DFT results

Fe₃GaB₄ (space group Pmmm, #47), elements: metals by DFT-r2SCAN -> formation energy of the most stable exchange antisite pair 2.23 eV
Y5Ru2 (space group C2/c) by DFT-r2SCAN (remark: another defect is cheaper) -> formation energy of the most stable exchange antisite pair 4.68 eV